Formula, Method, Remark, Static dielectric constant
a-Ti0.65Al0.35O1.82, r²SCAN, a learned potential made the glass, 19.857
a-Hf0.52Mg0.48O1.52, r²SCAN, a learned potential made the glass, 16.095
a-Zn0.73W0.14Ga0.13O1.34, r²SCAN, a learned potential made the glass, 15.668
amorphous Al37Zr25Si24B14 oxide, r²SCAN, a learned potential made the glass, 8.12
a-Hf0.57La0.37Zr0.06O1.81, r²SCAN, a learned potential made the glass, 22.7
amorphous Al47Mg21Ca20Si12 oxynitride with 15% N, r²SCAN, a learned potential made the glass, 9.305
a-Si0.81N0.12O0.07 (2.475 g/cm3), r²SCAN, a learned potential made the glass, 15.651
"amorphous hafnium aluminum yttrium silicon oxynitride (Al/(Hf+Al+Y+Si) = 0.29, Y/(Hf+Al+Y+Si) = 0.17, Si/(Hf+Al+Y+Si) = 0.14, N/(N+O) = 0.37)", r²SCAN, a learned potential made the glass, 16.0